MgGeTe2 (R-3m, rhombohedral), H_i by HSE06 hybrid DFT → transition level above valence band (+1/-1) 0.31 eV, transition level below conduction band (+1/-1) 0.32 eV
NdEr3S6 (P21/m, monoclinic), Zr_Er, site multiplicity 2, Wyckoff letter e, coordinates 0.68 0.25 0.0 by HSE06 hybrid DFT (remark: further charges may be stable; 4f levels left out) → transition level above valence band (+1/0) 1.76 eV, transition level below conduction band (+1/0) 0.04 eV